1. triclinic NiFe5P6O24 in P1, No. 1: r2SCAN+U shifted to the HSE06 gap refractive index n at 56° from [010] (λ = 589 nm) 1.25, refractive index n at 46° from [100] (λ = 589 nm) 1.60, n (λ = 589 nm, E at 31° to c) 1.79
2. orthorhombic GaLi3F6 in Pna2_1, No. 33: r2SCAN shifted to the HSE06 gap index of refraction for a-polarized light (589 nm) 1.41, refractive index n_b at 589 nm 1.41, refractive index along the c axis at 589 nm 1.42
3. Ra2P2S6 in P21/c: r2SCAN+rVV10 shifted to the HSE06 gap refractive index n_b at 589 nm 2.24, refractive index along the c axis at 589 nm 2.30, n(589 nm) for E ⊥ bc 2.36
4. rhombohedral IrRbCl6 in R-3m, No. 166: r2SCAN+rVV10 shifted to the HSE06 gap n_o(589 nm) 1.94, refractive index along the c axis at 589 nm 2.42
5. Fr2MnTiS4 in Fddd: r2SCAN+rVV10 shifted to the HSE06 gap index of refraction for a-polarized light (589 nm) 2.30, refractive index n_b at 589 nm 2.08, refractive index along the c axis at 589 nm 2.06
6. rhombohedral Zr3ScF15 in R-3c, No. 167: r2SCAN shifted to the HSE06 gap n_o(589 nm) 1.59, refractive index along the c axis at 589 nm 1.60
7. rhombohedral ZrP2Se6 in R3, No. 146: r2SCAN+rVV10 shifted to the HSE06 gap n_o(589 nm) 3.39, refractive index along the c axis at 589 nm 2.95
8. monoclinic ErI2Br in C2/m, No. 12: r2SCAN+rVV10 shifted to the HSE06 gap n (λ = 589 nm, E at 42° to c) 2.04, refractive index n_b at 589 nm 2.07, refractive index n at 23° from [100] (λ = 589 nm) 2.13
9. orthorhombic GaSm2SbO7 in Imma, No. 74: r2SCAN shifted to the HSE06 gap index of refraction for a-polarized light (589 nm) 2.03, refractive index n_b at 589 nm 2.00, refractive index along the c axis at 589 nm 2.01
10. SrAgAsO4 in Imma: r2SCAN shifted to the HSE06 gap index of refraction for a-polarized light (589 nm) 1.97, refractive index n_b at 589 nm 1.94, refractive index along the c axis at 589 nm 1.93
11. C20H20CuF6N4P in I-4: r2SCAN+rVV10 shifted to the HSE06 gap n_o(589 nm) 1.80, refractive index along the c axis at 589 nm 1.74
12. triclinic C17H14N2O4 in P-1, No. 2: r2SCAN+rVV10 shifted to the HSE06 gap refractive index n at 41° from [010] (λ = 589 nm) 1.53, refractive index n at 19° from [100] (λ = 589 nm) 1.97, n (λ = 589 nm, E at 34° to c) 2.41
13. triclinic YSr2F8 in P-1, No. 2: r2SCAN shifted to the HSE06 gap refractive index n at 34° from [010] (λ = 589 nm) 1.55, refractive index n at 56° from [010] (λ = 589 nm) 1.57, n (λ = 589 nm, E at 35° to c) 1.94
14. orthorhombic Ga5As2PS3 in Pmm2, No. 25: r2SCAN shifted to the HSE06 gap index of refraction for a-polarized light (589 nm) 3.05, refractive index n_b at 589 nm 2.98, refractive index along the c axis at 589 nm 3.00
15. triclinic C11H16N2O5S in P-1, No. 2: r2SCAN+rVV10 shifted to the HSE06 gap n (λ = 589 nm, E nearly ⊥ bc) 1.56, refractive index n at 27° from [010] (λ = 589 nm) 1.90, n (λ = 589 nm, E at 7° to c) 1.92
16. Ba5As4 in Cmce: r2SCAN+rVV10 shifted to the HSE06 gap index of refraction for a-polarized light (589 nm) 3.65, refractive index n_b at 589 nm 3.50, refractive index along the c axis at 589 nm 3.74
17. K5AgSb2 in R-3m: r2SCAN+rVV10 shifted to the HSE06 gap n_o(589 nm) 2.88, refractive index along the c axis at 589 nm 4.58
18. RaPdF6 in R-3m: r2SCAN shifted to the HSE06 gap n_o(589 nm) 1.72, refractive index along the c axis at 589 nm 1.76
19. Ag2SnTeO6 in C2/m: r2SCAN shifted to the HSE06 gap refractive index n_b at 589 nm 2.43, n (λ = 589 nm, E at 14° to c) 2.59, refractive index n at 22° from [100] (λ = 589 nm) 2.71
20. triclinic C10H10N4O2S2 in P-1, No. 2: r2SCAN+rVV10 shifted to the HSE06 gap refractive index n at 19° from [100] (λ = 589 nm) 1.72, n (λ = 589 nm, E at 49° to c) 1.84, refractive index n at 26° from [010] (λ = 589 nm) 1.93
21. Bi3AlMo2O12 in C2/c: r2SCAN shifted to the HSE06 gap refractive index n_b at 589 nm 2.30, n (λ = 589 nm, E at 24° to c) 2.37, refractive index n at 42° from [100] (λ = 589 nm) 2.40
22. rhombohedral BaCoP2O8 in R-3, No. 148: r2SCAN+U shifted to the HSE06 gap n_o(589 nm) 2.39, refractive index along the c axis at 589 nm 2.35
23. monoclinic WTe3O12 in P2, No. 3: r2SCAN shifted to the HSE06 gap n (λ = 589 nm, E nearly ⊥ bc) 2.01, refractive index n_b at 589 nm 2.07, n (λ = 589 nm, E at 5° to c) 2.09
24. monoclinic La2AgKBr8 in P2/m, No. 10: r2SCAN+rVV10 shifted to the HSE06 gap refractive index n at 39° from [100] (λ = 589 nm) 1.84, refractive index n_b at 589 nm 1.90, n (λ = 589 nm, E at 42° to c) 1.95
25. orthorhombic TaO2F in Imma, No. 74: r2SCAN shifted to the HSE06 gap index of refraction for a-polarized light (589 nm) 1.91, refractive index n_b at 589 nm 2.11, refractive index along the c axis at 589 nm 1.81
26. monoclinic HgK2RbF6 in P2_1/c, No. 14: r2SCAN shifted to the HSE06 gap refractive index n_b at 589 nm 1.58, refractive index n at 53° from [100] (λ = 589 nm) 1.62, n (λ = 589 nm, E at 20° to c) 1.70
27. LiZnAsO4·H2O in Pna21: r2SCAN shifted to the HSE06 gap index of refraction for a-polarized light (589 nm) 1.62, refractive index n_b at 589 nm 1.62, refractive index along the c axis at 589 nm 1.64
28. Ho2Be2SiO7 in P-421m: r2SCAN shifted to the HSE06 gap n_o(589 nm) 1.82, refractive index along the c axis at 589 nm 1.79
29. orthorhombic Bi2PbBaK2 in Pmc2_1, No. 26: r2SCAN+rVV10 shifted to the HSE06 gap index of refraction for a-polarized light (589 nm) 3.65, refractive index n_b at 589 nm 3.67, refractive index along the c axis at 589 nm 3.54
30. tetragonal RuCs2Br6 in I4/mmm, No. 139: r2SCAN+rVV10 shifted to the HSE06 gap n_o(589 nm) 2.22, refractive index along the c axis at 589 nm 2.39
31. PbV(OH)2F3 in P-1: r2SCAN+U+rVV10 shifted to the HSE06 gap refractive index n at 28° from [100] (λ = 589 nm) 1.75, n (λ = 589 nm, E at 38° to c) 1.80, refractive index n at 30° from [010] (λ = 589 nm) 1.82
32. monoclinic ZnGe2VO6 in P2_1/c, No. 14: r2SCAN+U shifted to the HSE06 gap refractive index n_b at 589 nm 1.88, refractive index n at 50° from [100] (λ = 589 nm) 1.90, n (λ = 589 nm, E at 37° to c) 1.91